Task: estimate the PBEsol+DMFT result for RuFeP2 in P2_1/m, #11.
Answer: maximum PM-phase persistent d-shell moment 0.302 μ_B, largest instantaneous d-electron local moment 1.643 μ_B and mass enhancement m*/m 1.407

Q: What does r²SCAN+U give for Cr2Te4O11 in P21/c (remark: has imaginary modes)?
A: The largest imaginary phonon frequency is -41 cm-1, the highest phonon frequency ω_max is 837 cm-1 and the highest zone-center longitudinal optical phonon frequency is 837 cm-1.

Q: What does r²SCAN+rVV10 with HSE06 band edges give for α-CaF2(110) grown on monoclinic La2Si2O7(011)?
A: The barrier height for holes going from CaF2 to La2Si2O7 is -2.78 eV and the barrier height for electrons going from La2Si2O7 to CaF2 is -0.233 eV.

Task: estimate the r²SCAN, with independent particles result for GdCdGa in P-62m, #189.
Answer: optical constant k of the film at 248 nm 2.28 and film RI at 248 nm 1.48

Task: estimate the r2SCAN result for CoRhZnGa in F-43m, #216.
Answer: elastic tensor component C11 237 GPa, elastic tensor component C12 137 GPa and elastic tensor component C44 109 GPa

Task: estimate the r²SCAN+rVV10 result for CaAg2BiSb in P4/nmm, #129.
Answer: D(E_F) with spin-orbit interaction 0.22 per eV per atom

Task: estimate the HSE06 result for the (001) surface of Ba2VO4 in I4/mmm (ending in BaO over VO2, from the bulk band edges).
Answer: E_vac − E_CBM 0.18 eV

Task: estimate the r²SCAN+rVV10 result for the trigonal CaZn2As2(10-11)/orthorhombic BaBr2(101) interface.
Answer: W_sep 0.41 J/m², closest atomic contact across the interface 2.81 Å and interface dipole barrier -0.17 eV

Q: What does r²SCAN+rVV10 give for BaZnMnSe3 in Cmcm (at 300 K)?
A: The phonon thermal conductivity (κ_ph) is 1.2 W m-1 K-1, the isotopically pure lattice thermal conductivity is 1.2 W m-1 K-1, the polycrystalline lattice thermal conductivity (100 nm grain size) is 1.0 W m-1 K-1, the phonon thermal diffusivity D_ph is 0.72 mm²/s, the isochoric heat capacity Cv is 1.63 MJ/(m³ K) and the anharmonic phonon line width in % of frequency (heat-capacity-weighted average) is 4.3.

Q: What does r²SCAN+U give for PbCo(PO4)2 in C2/m?
A: The density ρ is 5.14 g/cm³ and the ΔH_f (incl. SOC) is -1.913 eV atom⁻¹.

Task: estimate the r²SCAN+rVV10 result for GdThTe4 in Imm2.
Answer: theoretical energy band gap 0.00 eV

Q: What does r2SCAN give for Sr2PdPt in Fm-3m, #225?
A: The real permittivity ε′ at 633 nm is -8.0 and the imaginary part of the relative permittivity at 633 nm is 17.

Task: estimate the r²SCAN+U result for CaNiPd3O8 in R-3m, #166 (at a temperature of 600 K).
Answer: lattice thermal conductivity along the a axis 12 W m-1 K-1, κ_ph ∥ b 12 W m-1 K-1 and lattice thermal conductivity along the c axis 2.4 W m-1 K-1

Q: What does r2SCAN give for a PtNi2Cu3(0001) slab in R-3m, #166 (18.8 Å thick)?
A: The electronic DOS in a window of about ±0.2 eV centered on the Fermi energy is 0.683 states/eV per atom, the spin polarization around the Fermi energy is -51.04 % and the maximum local spin moment is 0.776 μ_B.

Task: estimate the PBEsol result for Sr2CuO3 in Immm (+1% biaxial strain in the (010) plane).
Answer: lowest zone-centre optic mode frequency (negative when imaginary) 116.8 cm-1

Q: What does r2SCAN give for Sc6AsP2S3 in C2/m, #12?
A: The arsenic electric field gradient (V_zz) is 0.33 ×10²¹ V/m², the As-site field-gradient asymmetry parameter is 0.37, the magnitude of the As quadrupole coupling constant is 2.47 MHz, the highest-frequency As NQR line is 1.26 MHz, the phosphorus electric field gradient (V_zz) is 0.23 ×10²¹ V/m² and the P-site field-gradient asymmetry parameter is 0.13.

Task: estimate the r²SCAN+rVV10 result for RbVTe2 in C2/c, #15.
Answer: magnitude of the V spin magnetic moment with spin-orbit coupling 1.99 μ_B and net μ_spin (SOC) 2.01 μB per formula unit

Task: estimate the SevenNet-l3i5 (machine-learned potential) result for LaBi2 in Cmmm, #65.
Answer: Voigt–Reuss–Hill shear modulus 14.75 GPa, modulus of elasticity (Hill average) 40.35 GPa, ΔE relative to Cmcm 14.62 meV/atom, VRH Poisson's ratio 0.368, polycrystalline P-wave velocity 2.732 km/s and polycrystalline transverse sound velocity 1.248 km/s

Q: What does r²SCAN+rVV10 give for Fm-3m TbAs(100) on P4/nmm SmSF(001)?
A: The closest atomic contact across the interface is 3.09 Å and the interface dipole barrier is -0.95 eV.

Q: What does r2SCAN give for Sc3Zn2Sn in Cmmm, #65?
A: The real permittivity ε′ at 633 nm is -0.43 and the imaginary part of the relative permittivity at 633 nm is 22.

Task: estimate the r2SCAN result for CsIF2 in P63/mmc.
Answer: electron effective mass m* 0.91 m₀

Task: estimate the r²SCAN with HSE06 band edges result for N on O's site in Bi2Al4O9 in Pbam (site 4g at 0.14 0.07 0, in the growth that favours it most) (remark: further charges may be stable).
Answer: ΔH_f (E_F = E_VBM + E_g/2) 3.53 eV

Task: estimate the r²SCAN+U and HSE06 result for Ba6Mn5O15 in R32.
Answer: maximum longitudinal piezoelectric stress coefficient 0.25 C/m2, maximum longitudinal piezoelectric coefficient d_33* 2.7 pC/N, largest shear piezoelectric modulus d 5.4 pC/N, abs(d_h) 0.0 pC/N, max. longitudinal piezo voltage constant g 20.1 mV m/N and largest squared thickness coupling factor 0.3 %

Task: estimate the r²SCAN+U shifted to the HSE06 gap result for Co3V2O8 in Cmc21.
Answer: optical absorption edge at 1 μm⁻¹ (direct transitions only) 3.41 eV, theoretical absorption onset energy minus bandgap 0.10 eV, optical absorption edge at 10 μm⁻¹ (direct transitions only) 3.57 eV, α_direct at λ = 589 nm 0.00 per μm and ideal solar conversion efficiency of a 0.5 micron thick PV cell without phonon-assisted absorption 1.7 %